First-principles data

With PBEsol+DMFT, we obtain for trigonal Ba1 O6 Rh2 Sr1 in P3m1 an electronic specific-heat coefficient γ of 19.39 mJ/(mol K²).